Calculated properties

In5As4P (C2) | r2SCAN+rVV10 | formation energy per atom: -0.36 eV per atom